{"compound": "InGaPBi", "space_group": "Cc, no. 9", "method": "LC-ωPBE", "volume of the conventional unit cell [Å³]": 422.3, "number of atoms in the cell": 16}
{"compound": "PbPo(BO3)2", "space_group": "R-3", "method": "r²SCAN", "volume of the conventional unit cell (hexagonal axes) [Å³]": 401.4, "number of atoms in the cell": 30}
{"compound": "Si2TeS", "space_group": "P1", "method": "r2SCAN+rVV10", "volume of the conventional unit cell [Å³]": 620.9, "number of formula units Z": 6}
{"compound": "Pd8AuIn2", "space_group": "C2/m, no. 12", "method": "PET-MAD-S 1.6 (machine-learned potential)", "volume of the conventional unit cell (22 atoms) [Å³]": 352.3, "volume per atom [Å³]": 16.01}
{"compound": "Sr4Al2TaNbO12", "space_group": "P4/mmm", "method": "HSE06", "volume of the conventional unit cell [Å³]": 235.0, "number of formula units Z": 1}
{"compound": "rock salt HgS", "method": "r2SCAN+D3(BJ)", "volume of the conventional unit cell (8 atoms) [Å³]": 165.9, "volume per atom [Å³]": 20.74}
{"compound": "MgTa2N4", "space_group": "P2/c, no. 13", "method": "r²SCAN", "volume of the conventional unit cell [Å³]": 170.0, "number of formula units Z": 2, "volume per atom [Å³]": 12.14}
{"compound": "Ba5Zn4Ga", "space_group": "P4/mmm, no. 123", "method": "r²SCAN", "volume of the conventional unit cell (10 atoms) [Å³]": 338.3}
{"compound": "Ca2PtAl", "space_group": "R3m", "method": "r2SCAN+rVV10", "volume of the conventional unit cell (hexagonal axes, Z = 3) [Å³]": 347.5}
{"compound": "Mn2Co4Zn2C", "space_group": "I4/mmm, no. 139", "method": "r²SCAN", "volume of the conventional unit cell [Å³]": 201.4, "number of formula units Z": 2}
{"compound": "4H-GaSe", "method": "PBE+D4", "volume of the conventional unit cell (16 atoms) [Å³]": 390.8}
{"compound": "CdSb", "space_group": "Pbca, no. 61", "method": "r2SCAN+D4", "volume of the conventional unit cell [Å³]": 463.5, "number of atoms in the cell": 16, "volume per atom [Å³]": 28.97}
{"compound": "CuF", "space_group": "Fm-3m, no. 225", "method": "optB88-vdW", "volume of the conventional unit cell (8 atoms) [Å³]": 95.73}
{"compound": "AlReO2F4", "space_group": "P4/mmm", "method": "r2SCAN+rVV10", "volume of the conventional unit cell [Å³]": 103.4, "number of formula units Z": 1}
{"compound": "ZnCdSn2P3Sb", "space_group": "P1, no. 1", "method": "PBE0", "volume of the conventional unit cell [Å³]": 208.5, "number of atoms in the cell": 8}
{"compound": "HfZrS2Se2", "space_group": "P2/m", "method": "LDA", "volume of the conventional unit cell [Å³]": 131.3, "number of formula units Z": 1}
{"compound": "Ir2PdZn4", "space_group": "I4/mmm", "method": "GGA-PBEsol", "volume of the conventional unit cell (14 atoms) [Å³]": 207.6, "volume per atom [Å³]": 14.83}
{"compound": "DyZnPO", "space_group": "R-3m, no. 166", "method": "r²SCAN", "volume of the conventional unit cell (hexagonal axes, 24 atoms) [Å³]": 392.6}
{"compound": "Cu3SiO3", "space_group": "P222_1, no. 17", "method": "r²SCAN", "volume of the conventional unit cell [Å³]": 189.8, "number of formula units Z": 2}
{"compound": "CuC10N2H8I2Cl2", "space_group": "P-1", "method": "r2SCAN+rVV10", "volume of the conventional unit cell (Z = 1) [Å³]": 330.8, "volume per atom [Å³]": 13.23}
{"compound": "Ru2Ni", "space_group": "I4/mmm, no. 139", "method": "optB86b-vdW", "volume of the conventional unit cell (6 atoms) [Å³]": 76.35}
{"compound": "LiZrNbAu", "space_group": "Pmm2, no. 25", "method": "SevenNet-l3i5 (machine-learned potential)", "volume of the conventional unit cell [Å³]": 146.6, "number of atoms in the cell": 8, "volume per atom [Å³]": 18.32}
{"compound": "Ag2Sb2MnSe6", "space_group": "C2/c, no. 15", "method": "GGA-PBEsol", "volume of the conventional unit cell [Å³]": 997.8, "number of formula units Z": 4}
{"compound": "ordered inverse spinel Mg2TiO4", "method": "GGA-PBEsol", "volume of the conventional unit cell (28 atoms) [Å³]": 299.7}
{"compound": "Fe4CrO8", "space_group": "C2/m", "method": "r2SCAN+U", "volume of the conventional unit cell (26 atoms) [Å³]": 283.4}
{"compound": "FeCrTe5", "space_group": "P2_1/c, no. 14", "method": "r2SCAN+rVV10", "volume of the conventional unit cell (Z = 8) [Å³]": 1472}
{"compound": "YAu2In", "space_group": "P63/mmc", "method": "GGA-PBEsol", "volume of the conventional unit cell [Å³]": 169.3, "number of atoms in the cell": 8}
{"compound": "rock-salt YN", "space_group": "Fm-3m", "method": "LDA", "volume of the conventional unit cell (Z = 4) [Å³]": 112.0, "volume per atom [Å³]": 14.00}
{"compound": "CaYAg2Ga4", "space_group": "Amm2, no. 38", "method": "r²SCAN", "volume of the conventional unit cell (16 atoms) [Å³]": 313.3}
{"compound": "CsYTe2", "space_group": "P63/mmc", "method": "LDA", "volume of the conventional unit cell [Å³]": 290.0, "number of formula units Z": 2}
{"compound": "Sn3GeTe4", "space_group": "P2/c, no. 13", "method": "MACE-MPA-0 (machine-learned potential)", "volume of the conventional unit cell (16 atoms) [Å³]": 500.1, "volume per atom [Å³]": 31.26}
{"compound": "Pd2PtIn3", "space_group": "P-3m1, no. 164", "method": "BEEF-vdW", "volume of the conventional unit cell (Z = 1) [Å³]": 111.6}